Calculated properties

When a nanosheet of lead bromide [P-3m1] (1 layer thick) is calculated with rev-vdW-DF2, the cleavage energy Ecl is 0.17 J/m².
When BC4Nb4 [P3m1] is calculated with DFT-r2SCAN, the density ρ is 7.59 g cm⁻³, the crystal binding energy relative to isolated atoms is 7.32 eV atom⁻¹ and the total DOS at the Fermi energy is 0.346 per eV per atom.